DFT results

According to DFT-r2SCAN, Ti3Nb2Mn5 [R-3m] has a D_calc of 6.70 g/cm3, an E_coh of 4.39 eV/atom and a Fermi-level density of states of 0.72 per eV per atom.
According to DFT-HSE06, Tl2TbYS4 [P2/m] (remark: 4f levels left out) has a calculated minimum direct energy gap of 2.36 eV, a calculated energy gap including spin-orbit interaction of 1.94 eV and a calculated SOC-corrected minimum direct gap of 2.34 eV.